When Mn4P6ON12 (I-43m) (at 600 K) is calculated with r²SCAN, the median heat-carrier MFP is 130 nm, the thermal-conductivity-weighted median phonon group velocity is 4.1 km s⁻¹ and the κ-weighted median phonon relaxation time is 23 ps.

When RbTl3In2Br6 (C2/m) is calculated with r²SCAN+rVV10 shifted to the HSE06 gap, the static refractive index n(0) is 2.17, the ion-clamped dielectric constant is 4.70, the n(589 nm) is 2.32, the long-wavelength Δn is 0.002, the birefringence Δn at 589 nm is 0.005 and the direct absorption onset at α = 1 μm⁻¹ is 2.70 eV.

We ran r²SCAN+rVV10 on C6H10N4 (P21/c) and found that its formation energy from the elements is -0.07 eV/atom.

When MgPt4Ge2 (P42/mnm) is calculated with r²SCAN, the V/N is 16.8 Å³/atom.

We ran r²SCAN on MnCu4Sn (F-43m) and found that its Fermi-level density of states is 0.15 per eV per atom.

When RbK2AgO2 (Pnnm) is calculated with r²SCAN, the K/μ is 2.15, the longitudinal sound velocity is 3.30 km s⁻¹, the shear sound velocity is 1.77 km s⁻¹, the v_m is 1.97 km s⁻¹, the characteristic Debye temperature Θ is 206 K and the minimum phonon thermal conductivity is 0.47 W/m-K.

When a Ca5Zr3F22(0 1 0) slab (P21212) is calculated with r²SCAN, the surface energy σ is 0.65 J/m2.

When RbCuO (I4/mmm) is calculated with r²SCAN, the energy above the convex hull is 0.0 meV per atom, the cohesive energy (E_coh) is 3.55 eV/atom and the mass density is 4.19 g/cc.

When a substitutional N impurity at the O site (NO) in lithium hexatitanate (C2/m) (site 4i at 0.3 0 0.57) is calculated with r²SCAN with HSE06 band edges (remark: further charges may be stable), the FWHM at 300 K of the luminescence from electron capture by a centre of charge 0 is 0.71 eV.

When holes in the valence band of CaGa2As2O7 (R32) is calculated with r²SCAN + spin-orbit coupling, the maximum power factor divided by relaxation time at 300 K is 22 ×10¹⁰ W/(m K² s), the maximum power factor divided by relaxation time at 600 K is 25 ×10¹⁰ W/(m K² s) and the maximum power factor divided by relaxation time at 900 K is 25 ×10¹⁰ W/(m K² s).

We ran r²SCAN on a MnFe(0 0 1) slab (Pmma) and found that its surface energy σ is 1.70 J/m2.

When RbLiThS3 (Cmcm) is calculated with r²SCAN+rVV10 shifted to the HSE06 gap, the refractive index along the a axis at 589 nm is 2.33, the refractive index n along [010] at λ = 589 nm is 2.14 and the refractive index n_c at 589 nm is 2.27.

When Hg3ZrO2F6 (P-3m1) is calculated with r²SCAN+rVV10, the electron eff. mass (ab plane) is 0.56 m_e and the effective mass of electrons along the crystallographic c axis is 1.2 m_e.

We ran r²SCAN+rVV10 on NbCo2As3 (R-3m) and found that its V/N is 15.1 Å³/atom.

When tin disulfide (I-42d) is calculated with HSEsol, the theoretical band-gap energy is 2.87 eV. Experimentally, SnS2 (P-3m1) has a band gap of 2.1 eV (n-type).

When Hf2WPd (P4/mmm) is calculated with r²SCAN, the reflectance at 450 nm is 55 %, the reflectance at 550 nm is 54 %, the reflectance at 633 nm is 53 % and the reflectance at 650 nm is 53 %.